Calculated properties

Q: What does r2SCAN+rVV10 give for La4AsN2Te2 (#12)?
A: The principal EFG component Vzz at the As site is 26.3 ×10²¹ V/m², the quadrupole asymmetry parameter for arsenic is 0.18, the absolute value of the nuclear quadrupole coupling constant of arsenic is 198 MHz, the highest nuclear quadrupole resonance frequency of arsenic is 99.6 MHz, the principal EFG component Vzz at the N site is -1.30 ×10²¹ V/m² and the quadrupole asymmetry parameter for nitrogen is 0.67.

Q: What does r2SCAN+rVV10 give for C10H22N2O (#15)?
A: The principal EFG component Vzz at the O site is -13.1 ×10²¹ V/m², the quadrupole asymmetry parameter for oxygen is 0.77, the absolute value of the nuclear quadrupole coupling constant of oxygen is 8.10 MHz, the highest nuclear quadrupole resonance frequency of oxygen is 2.23 MHz, the principal EFG component Vzz at the N site is -9.46 ×10²¹ V/m² and the quadrupole asymmetry parameter for nitrogen is 0.13.

Q: What does r2SCAN give for Ni3Sr2 (#64)?
A: The principal EFG component Vzz at the Sr site is -5.65 ×10²¹ V/m², the quadrupole asymmetry parameter for strontium is 0.70, the absolute value of the nuclear quadrupole coupling constant of strontium is 41.7 MHz and the highest nuclear quadrupole resonance frequency of strontium is 6.67 MHz.

Task: estimate the r2SCAN+rVV10 result for CdYCsI6 (#149).
Answer: principal EFG component Vzz at the Cd site -0.67 ×10²¹ V/m², quadrupole asymmetry parameter for cadmium 0.00, principal EFG component Vzz at the I site -19.4 ×10²¹ V/m², quadrupole asymmetry parameter for iodine 0.51, absolute value of the nuclear quadrupole coupling constant of iodine 322 MHz and highest nuclear quadrupole resonance frequency of iodine 92.3 MHz

Task: estimate the r2SCAN result for Cu2Pd6Ti (#12).
Answer: principal EFG component Vzz at the Ti site -1.92 ×10²¹ V/m², quadrupole asymmetry parameter for titanium 0.53, absolute value of the nuclear quadrupole coupling constant of titanium 11.4 MHz, highest nuclear quadrupole resonance frequency of titanium 2.38 MHz, principal EFG component Vzz at the Cu site -2.08 ×10²¹ V/m² and quadrupole asymmetry parameter for copper 0.26

Task: estimate the r2SCAN result for NH4FrF2 (Pnma).
Answer: principal EFG component Vzz at the Fr site -9.04 ×10²¹ V/m², quadrupole asymmetry parameter for francium 0.10, principal EFG component Vzz at the N site 0.47 ×10²¹ V/m², quadrupole asymmetry parameter for nitrogen 0.61, absolute value of the nuclear quadrupole coupling constant of nitrogen 0.231 MHz and highest nuclear quadrupole resonance frequency of nitrogen 0.209 MHz

Task: estimate the r2SCAN+U result for NiLi2O2 (#164).
Answer: principal EFG component Vzz at the Li site 0.087 ×10²¹ V/m², quadrupole asymmetry parameter for lithium 0.00, absolute value of the nuclear quadrupole coupling constant of lithium 0.084 MHz, highest nuclear quadrupole resonance frequency of lithium 0.042 MHz, principal EFG component Vzz at the Ni site -0.26 ×10²¹ V/m² and quadrupole asymmetry parameter for nickel 0.00

Q: What does r2SCAN+U give for V2Ni2SrO8 (#110)?
A: The principal EFG component Vzz at the Sr site is -1.80 ×10²¹ V/m², the quadrupole asymmetry parameter for strontium is 1, the absolute value of the nuclear quadrupole coupling constant of strontium is 13.3 MHz, the highest nuclear quadrupole resonance frequency of strontium is 2.02 MHz, the principal EFG component Vzz at the Ni site is -2.07 ×10²¹ V/m² and the quadrupole asymmetry parameter for nickel is 0.23.

Task: estimate the r2SCAN+rVV10 result for Rb2NaAmCl6 (C2/m).
Answer: principal EFG component Vzz at the Rb site -2.07 ×10²¹ V/m², quadrupole asymmetry parameter for rubidium 0.43, absolute value of the nuclear quadrupole coupling constant of rubidium 6.68 MHz, highest nuclear quadrupole resonance frequency of rubidium 3.44 MHz, principal EFG component Vzz at the Na site 0.166 ×10²¹ V/m² and quadrupole asymmetry parameter for sodium 0.63

Task: estimate the r2SCAN result for Au5Pd6Cr (#71).
Answer: principal EFG component Vzz at the Cr site -0.30 ×10²¹ V/m², quadrupole asymmetry parameter for chromium 0.67 and highest nuclear quadrupole resonance frequency of chromium 0.574 MHz

Task: estimate the r2SCAN+rVV10 result for Ag2RbPSe2S2 (#5).
Answer: principal EFG component Vzz at the Rb site -1.41 ×10²¹ V/m², quadrupole asymmetry parameter for rubidium 0.66, absolute value of the nuclear quadrupole coupling constant of rubidium 4.56 MHz, highest nuclear quadrupole resonance frequency of rubidium 2.44 MHz, principal EFG component Vzz at the Ag site -12.0 ×10²¹ V/m² and quadrupole asymmetry parameter for silver 0.44

Q: What does r2SCAN give for LaGe3N5 (#19)?
A: The principal EFG component Vzz at the La site is 16.4 ×10²¹ V/m², the quadrupole asymmetry parameter for lanthanum is 0.99, the absolute value of the nuclear quadrupole coupling constant of lanthanum is 81.7 MHz and the highest nuclear quadrupole resonance frequency of lanthanum is 15.7 MHz.

Task: estimate the r2SCAN result for BaAgSe2O8 (#2).
Answer: principal EFG component Vzz at the Ag site -15.0 ×10²¹ V/m², quadrupole asymmetry parameter for silver 0.18, principal EFG component Vzz at the Ba site 4.01 ×10²¹ V/m², quadrupole asymmetry parameter for barium 0.79, absolute value of the nuclear quadrupole coupling constant of barium 22.9 MHz and highest nuclear quadrupole resonance frequency of barium 12.6 MHz

Task: estimate the r2SCAN result for BaAu5Ga2 (Pnma).
Answer: principal EFG component Vzz at the Ba site -3.37 ×10²¹ V/m², quadrupole asymmetry parameter for barium 0.92, absolute value of the nuclear quadrupole coupling constant of barium 19.2 MHz and highest nuclear quadrupole resonance frequency of barium 10.9 MHz

Q: What does r2SCAN+rVV10 give for C20H16Cu2N4O21V8 (P-1)?
A: The principal EFG component Vzz at the Cu site is -10.4 ×10²¹ V/m², the quadrupole asymmetry parameter for copper is 0.13, the absolute value of the nuclear quadrupole coupling constant of copper is 55.6 MHz and the highest nuclear quadrupole resonance frequency of copper is 27.9 MHz.

Task: estimate the r2SCAN result for La2N2Se (#15).
Answer: principal EFG component Vzz at the La site -10.2 ×10²¹ V/m², quadrupole asymmetry parameter for lanthanum 0.84, absolute value of the nuclear quadrupole coupling constant of lanthanum 50.6 MHz, highest nuclear quadrupole resonance frequency of lanthanum 10.0 MHz, principal EFG component Vzz at the N site 5.11 ×10²¹ V/m² and quadrupole asymmetry parameter for nitrogen 0.22

Q: What does r2SCAN+rVV10 give for Rb2BiPuTe4 (P2/m)?
A: The principal EFG component Vzz at the Bi site is 7.14 ×10²¹ V/m², the quadrupole asymmetry parameter for bismuth is 0.80, the absolute value of the nuclear quadrupole coupling constant of bismuth is 72.9 MHz and the highest nuclear quadrupole resonance frequency of bismuth is 11.5 MHz.

Task: estimate the r2SCAN result for SnAlAgS4 (#74).
Answer: principal EFG component Vzz at the Sn site -3.50 ×10²¹ V/m² and quadrupole asymmetry parameter for tin 0.51

Q: What does r2SCAN give for Li6Au5Zn (C2/m)?
A: The principal EFG component Vzz at the Zn site is 3.23 ×10²¹ V/m², the quadrupole asymmetry parameter for zinc is 0.25, the absolute value of the nuclear quadrupole coupling constant of zinc is 9.51 MHz and the highest nuclear quadrupole resonance frequency of zinc is 2.82 MHz.

Q: What does r2SCAN give for Zn2Pt3Pd2 (#12)?
A: The principal EFG component Vzz at the Pd site is -2.29 ×10²¹ V/m², the quadrupole asymmetry parameter for palladium is 0.20, the absolute value of the nuclear quadrupole coupling constant of palladium is 36.5 MHz, the highest nuclear quadrupole resonance frequency of palladium is 10.9 MHz, the principal EFG component Vzz at the Zn site is 2.46 ×10²¹ V/m² and the quadrupole asymmetry parameter for zinc is 0.45.

Q: What does r2SCAN+rVV10 give for AgLaCaSe3 (#11)?
A: The principal EFG component Vzz at the Ag site is 3.88 ×10²¹ V/m², the quadrupole asymmetry parameter for silver is 0.10, the principal EFG component Vzz at the Ca site is -1.19 ×10²¹ V/m², the quadrupole asymmetry parameter for calcium is 0.68, the absolute value of the nuclear quadrupole coupling constant of calcium is 1.17 MHz and the highest nuclear quadrupole resonance frequency of calcium is 0.239 MHz.

Task: estimate the r2SCAN result for CuBa2F6 (#139).
Answer: principal EFG component Vzz at the Ba site 0.85 ×10²¹ V/m², quadrupole asymmetry parameter for barium 0.05, absolute value of the nuclear quadrupole coupling constant of barium 4.87 MHz, highest nuclear quadrupole resonance frequency of barium 2.44 MHz, principal EFG component Vzz at the Cu site 21.4 ×10²¹ V/m² and quadrupole asymmetry parameter for copper 0.09

Q: What does r2SCAN give for UScAcO6 (#163)?
A: The principal EFG component Vzz at the Sc site is 1.62 ×10²¹ V/m², the quadrupole asymmetry parameter for scandium is 0.00, the absolute value of the nuclear quadrupole coupling constant of scandium is 8.61 MHz, the highest nuclear quadrupole resonance frequency of scandium is 1.84 MHz, the principal EFG component Vzz at the Ac site is -4.96 ×10²¹ V/m² and the quadrupole asymmetry parameter for actinium is 0.00.

Task: estimate the r2SCAN+U result for InFeBa2O6 (#225).
Answer: principal EFG component Vzz at the Ba site 0.00 ×10²¹ V/m², principal EFG component Vzz at the Fe site 0.00 ×10²¹ V/m², principal EFG component Vzz at the In site 0.00 ×10²¹ V/m², principal EFG component Vzz at the O site 13.6 ×10²¹ V/m², quadrupole asymmetry parameter for oxygen 0.00 and absolute value of the nuclear quadrupole coupling constant of oxygen 8.42 MHz

Q: What does r2SCAN give for TlMgSm (#189)?
A: The principal EFG component Vzz at the Mg site is -0.35 ×10²¹ V/m², the quadrupole asymmetry parameter for magnesium is 0.50, the absolute value of the nuclear quadrupole coupling constant of magnesium is 1.70 MHz and the highest nuclear quadrupole resonance frequency of magnesium is 0.489 MHz.

Task: estimate the r2SCAN result for NiNbTaP (#11).
Answer: principal EFG component Vzz at the Ta site -3.48 ×10²¹ V/m², quadrupole asymmetry parameter for tantalum 0.56, absolute value of the nuclear quadrupole coupling constant of tantalum 267 MHz, highest nuclear quadrupole resonance frequency of tantalum 55.2 MHz, principal EFG component Vzz at the Nb site -4.26 ×10²¹ V/m² and quadrupole asymmetry parameter for niobium 0.50

Q: What does r2SCAN give for La2Rh2Ge (C2/c)?
A: The principal EFG component Vzz at the La site is -10.9 ×10²¹ V/m², the quadrupole asymmetry parameter for lanthanum is 0.99, the absolute value of the nuclear quadrupole coupling constant of lanthanum is 54.1 MHz, the highest nuclear quadrupole resonance frequency of lanthanum is 10.4 MHz, the principal EFG component Vzz at the Rh site is 16.2 ×10²¹ V/m² and the quadrupole asymmetry parameter for rhodium is 0.40.

Task: estimate the r2SCAN result for Bi2Ti2CaO (#123).
Answer: principal EFG component Vzz at the O site 1.21 ×10²¹ V/m², quadrupole asymmetry parameter for oxygen 0.95, absolute value of the nuclear quadrupole coupling constant of oxygen 0.750 MHz and highest nuclear quadrupole resonance frequency of oxygen 0.200 MHz

Task: estimate the r2SCAN result for Sn2Ni2NbSc (#31).
Answer: principal EFG component Vzz at the Sc site 1.01 ×10²¹ V/m², quadrupole asymmetry parameter for scandium 0.20, absolute value of the nuclear quadrupole coupling constant of scandium 5.40 MHz, highest nuclear quadrupole resonance frequency of scandium 1.15 MHz, principal EFG component Vzz at the Nb site -2.20 ×10²¹ V/m² and quadrupole asymmetry parameter for niobium 0.29

Q: What does r2SCAN give for Ag5PSe6 (C2/m)?
A: The principal EFG component Vzz at the P site is 0.40 ×10²¹ V/m² and the quadrupole asymmetry parameter for phosphorus is 0.09.

Q: What does r2SCAN+rVV10 give for Rb2TlBr5 (I4mm)?
A: The principal EFG component Vzz at the Rb site is 0.56 ×10²¹ V/m², the quadrupole asymmetry parameter for rubidium is 0.33, the absolute value of the nuclear quadrupole coupling constant of rubidium is 1.79 MHz, the highest nuclear quadrupole resonance frequency of rubidium is 0.913 MHz, the principal EFG component Vzz at the Tl site is 8.20 ×10²¹ V/m² and the quadrupole asymmetry parameter for thallium is 0.00.

Task: estimate the r2SCAN+U result for TaCrBa2O6 (#225).
Answer: principal EFG component Vzz at the O site 4.34 ×10²¹ V/m², quadrupole asymmetry parameter for oxygen 0.01, absolute value of the nuclear quadrupole coupling constant of oxygen 2.69 MHz and highest nuclear quadrupole resonance frequency of oxygen 0.806 MHz